DFT results

ScPSe3S (space group P-1), Se vacancy, site 2i at 0.12 0.54 0.79 by r²SCAN+rVV10 with HSE06 band edges (remark: further charges may be stable) => N_unpaired (q = +2) 0.00, N_unpaired (q = +1) 1, N_unpaired (q = 0) 0.00
Co₄Ag₃ (space group R3̄m), +1.5% strain applied along the [112̄0] axis by PET-OMat-S (machine-learned potential) => average volume per atom 14 Å^3/atom
LiThRhGe₂ (space group I4̄m2) by HSE06 => computed Eg 0.0 eV
Ga₄TeSe₂S (space group Cm) by SevenNet-0+D3(BJ) (machine-learned potential) => bulk elastic modulus 25 GPa
Mn₄CoGaN₂ (space group P6̄m2) by r2SCAN => Drude plasma frequency 2.37 eV, root-mean-square Fermi velocity 2.34 ×10⁵ m/s, λ × ρ0 22.1 ×10⁻¹⁶ Ω m², lowest plasma frequency ωp 1.68 eV, plasma frequency along the direction where it is highest 2.65 eV, figure of merit ρλ along the optimal transport axis 17.9 ×10⁻¹⁶ Ω m²
La₄Pb₃ (space group I4̄3d) by r2SCAN => electronic density of states at the Fermi level N(EF) 0.050 per eV per atom
BaCu₄SeS₂ (space group P4/mmm) by r²SCAN shifted to the HSE06 gap => computed optical absorption onset relative to Eg 0.00 eV, E_onset (direct absorption, α = 10/μm) 2.12 eV, optical absorption coefficient for vertical transitions at a wavelength of 589 nm 9.4 per μm, theoretical maximum power conversion efficiency of a 0.5 μm thick solar cell from direct absorption 24.6 %
Cs2PbO2 (space group P-1) by r²SCAN+rVV10 => me* at 23° from [11̄1̄] 0.45 mₑ, me* at 15° from [101] 1.0 mₑ, me* at 14° from [111̄] 1.7 mₑ